Simulation summary

Formula & Symmetry & Case & Method & Remark & Result \\
\hline
tetragonal Rb2USCl5 & I4mm, #107 & - & r²SCAN+U & - & E_hull 69 meV atom⁻¹; mass per unit volume 3.65 g cm⁻³ \\
rhombohedral Zn3GaRhO6 & R3m, #160 & - & r2SCAN & - & bulk modulus K 184 GPa \\
In2TeO6 & P321 & - & HSE06 & - & high-frequency relative permittivity 3.78; minimum optical phonon frequency at q = 0 103 cm-1; maximum zone-center phonon frequency with LO-TO splitting 790 cm-1 \\
orthorhombic BaSbO(BO3) & Pnma, #62 & point defect V_{O}, 4c site (0.41, 0.25, 0.58), most favorable growth conditions for this defect & r²SCAN with HSE06 band edges & further charges may be stable & formation energy with the Fermi level at midgap 1.23 eV \\